Computed values

1. monoclinic MnV$_5$B$_8$ (C2): PBEsol unit cell volume (Z = 2) 229.6 Å³
2. Ta4Co6AgCu (Cm): PET-OMat-S (machine-learned potential) unit cell volume 322.9 Å³, number of atoms in the cell 24
3. orthorhombic Pd$_3$Pt$_9$Al$_4$ (Amm2): SevenNet-l3i5 (machine-learned potential) unit cell volume 482.2 Å³, number of atoms in the cell 32
4. orthorhombic TiWN$_2$ (Imm2): r2SCAN cell volume (Z = 2) 78.32 Å³, volume per atom 9.790 Å³
5. rhombohedral FePt (R$\bar{3}$m): PBEsol cell volume V (hexagonal axes) 81.67 Å³, number of formula units Z 3
6. trigonal Cd$_2$CoBr$_6$ (P$\bar{3}$1m): r2SCAN+U+rVV10 cell volume (9 atoms) 247.8 Å³, volume per atom 27.53 Å³
7. TlZnP3O9 (Pbcm): r2SCAN unit cell volume 797.4 Å³, number of formula units Z 4
8. tetragonal Ti$_2$TaNbCo$_2$Al$_{10}$ (I4/mmm): PBEsol cell volume V 474.2 Å³, number of formula units Z 2, volume per atom 14.82 Å³
9. Ir3AuBi8 (R-3): r2SCAN+rVV10 volume of the unit cell (hexagonal axes, 36 atoms) 912.2 Å³, volume per atom 25.34 Å³
10. tetragonal Ir$_2$CoGa (P4/mmm): OFR2 (remark: not the ground state) volume of the conventional unit cell (Z = 1) 51.92 Å³
11. trigonal NaAlMo$_2$O$_8$ (P$\bar{3}$m1): r2SCAN volume of the conventional unit cell 166.7 Å³, number of formula units Z 1
12. orthorhombic La$_2$Ti$_2$O$_7$ (Cmc2$_1$): rev-vdW-DF2 volume of the unit cell 562.1 Å³, number of atoms in the cell 44